DFT results

## AlGa4NP3Sb (Cm, monoclinic)
DFT (r2SCAN) results
mean P–neighbor distance (4 nearest neighbors): 2.365 Å
mean N–neighbor distance (4 nearest neighbors): 2.051 Å